compound; symmetry; case; theory; result
Ta2VMoC2 (tantalum vanadium molybdenum carbide); P3m1; -; HSE06; DOS within ~0.4 eV of EF 0.334 states/eV per atom
NbSn2S4Se2; C2/m; neutral S vacancy (next to 3 Sn), 27-atom cell; rev-vdW-DF2; DOS within ~0.4 eV of EF 0.291 states/eV per atom
intermetallic Ta3Nb2Fe; Cmmm; collinear AFM, moments changing sign from one (001) plane to the next; PBEsol; "DOS within ~0.4 eV of EF 0.944 states/eV per atom; spin polarization near the Fermi level 3.01 %; maximum atom-resolved spin moment 0.382 μ_B; energy difference E − E(FM start) -1.14 meV per Fe atom"
Zr2AlN (zirconium aluminum nitride); C2/m; -; PBEsol; "DOS within ~0.4 eV of EF 0.376 states/eV per atom; Γ-point frequency of the computational cell's topmost phonon branch 530.7 1/cm"